1. Au<sub>2</sub>ZnIn (P2<sub>1</sub>/m, No. 11): r²SCAN elastic stiffness C11 144 GPa, elastic stiffness C12 86.3 GPa, elastic stiffness C13 76.1 GPa, elastic stiffness C22 101 GPa, elastic stiffness C23 82.6 GPa, elastic stiffness C33 96.1 GPa
2. Nb5Mo4Al (P4/mmm): r²SCAN bare plasma frequency ω<sub>pl</sub> 4.44 eV, rms electron group velocity at E<sub>F</sub> 5.20 ×10⁵ m/s, bulk resistivity × electron mean free path 14.1 ×10⁻¹⁶ Ω m², smallest principal plasma frequency 3.31 eV, maximum Drude plasma frequency 4.91 eV, resistivity–mean free path product along the best axis 11.9 ×10⁻¹⁶ Ω m²
3. Zr<sub>3</sub>Cu<sub>2</sub>Zn (Cmmm, No. 65): r²SCAN N(E<sub>F</sub>) 0.65 per eV per atom
4. ScNiCr<sub>2</sub>O<sub>6</sub> (R3, No. 146): r²SCAN (remark: not the ground state) mean atomic volume 10.0 Å3/atom
5. BaSrNCl (R-3m, No. 166): r2SCAN+rVV10 ΔE<sub>f</sub> -1.70 eV atom⁻¹
6. BaAu<sub>2</sub>SnS<sub>4</sub> (I222, No. 23): r2SCAN+rVV10 mean atomic volume 25.9 Å3/atom
7. Sc<sub>2</sub>CuZn<sub>3</sub> (R-3m, No. 166): GGA-PBEsol mean atomic volume 15.7 Å3/atom
8. Y2AuS (Cmcm): r²SCAN N(E<sub>F</sub>) 0.47 per eV per atom
9. C2HK5N4 (P4/ncc): r2SCAN + spin-orbit coupling spin-splitting energy ΔE (VB) 0.00 meV, k-linear spin-splitting coefficient of the valence band 0.00 eV Å, SOC-induced conduction-band spin splitting 0.00 meV, linear spin-splitting coefficient of the conduction band 0.00 eV Å
10. PrMn<sub>4</sub>Al<sub>8</sub> (I4/mmm, No. 139): r²SCAN ρ × λ (worst axis) 31.8 ×10⁻¹⁶ Ω m²
11. cobalt-zirconium-silicon-boron glass (56 at.% Co, 15 at.% Zr, 16 at.% Si and 13 at.% B): r²SCAN (remark: a learned potential made the glass; this method failed its lab check) lattice thermal conductivity at 300 K 0.71 W m-1 K-1
12. La<sub>5</sub>Zn<sub>2</sub>Sn<sub>5</sub> (C2/m, No. 12): r²SCAN average Bader charge of La 1.38 e, average Bader charge of Zn -0.41 e, average Bader charge of Sn -1.22 e